First-principles data

compound, space group, functional, R(450 nm) [%], R(550 nm) [%], R(633 nm) [%], R(650 nm) [%]
Sr₅Zn₄Ga, "P4/mmm, no. 123", DFT (r2SCAN), 64, 63, 62, 61
Sc6C2PSe3, C2/m, DFT (r2SCAN), 35, 39, 38, 38
La₄Sn₅Si₂, "P2/m, no. 10", DFT (r2SCAN), 52, 52, 54, 55
La4BiAsSe2, P2/m, r²SCAN+rVV10, 30, 30, 26, 25
Zr₄Rh₇Si₆, "Im3̄m, no. 229", DFT (r2SCAN), 51, 49, 53, 55
La₄SnAs₂S, "P2/m, no. 10", r²SCAN+rVV10, 31, 32, 31, 31
SrMgIrZn, R3m, DFT (r2SCAN), 59, 56, 54, 53
La₃Pd₂Ag₉, "Immm, no. 71", DFT (r2SCAN), 46, 49, 57, 58
Ca₃LaPd₈, "R3m, no. 160", DFT (r2SCAN), 47, 53, 61, 61
Sb₃Te₂S₈, "C2/m, no. 12", r²SCAN+rVV10, 42, 41, 43, 44
B, P42/nnm, DFT (r2SCAN), 25, 17, 26, 29
Ca2Pt4AgGa3, P-4m2, DFT (r2SCAN), 53, 60, 62, 62
FeNi9Ge2, P4/mmm, DFT (r2SCAN), 63, 68, 70, 70
YbCo2, Fd-3m, DFT (r2SCAN), 56, 65, 67, 66
SrIn2Ge, P21/m, DFT (r2SCAN), 54, 58, 60, 60
SrTiGe₃, "P6₃/mmc, no. 194", DFT (r2SCAN), 48, 49, 47, 48
Ti₃C₂P, "P6₃/mmc, no. 194", DFT (r2SCAN), 50, 50, 55, 54
Y₃Zr₇Ir₄, "C2/m, no. 12", DFT (r2SCAN), 44, 49, 52, 52
Na₂MgRhO₄, "P2/m, no. 10", DFT (r2SCAN), 15, 13, 15, 15
Sc₂GeTe, "P6₃/mmc, no. 194", DFT (r2SCAN), 41, 38, 43, 43
Y₆AgTe₅, "C2/m, no. 12", r²SCAN+rVV10, 22, 27, 37, 38
Zr₅NiPb₃, "P6₃/mcm, no. 193", DFT (r2SCAN), 47, 49, 47, 47
PdAu₂Al₂, "Cmc2₁, no. 36", DFT (r2SCAN), 57, 57, 57, 59
rock-salt PrP, -, r²SCAN+rVV10, 33, 32, 34, 34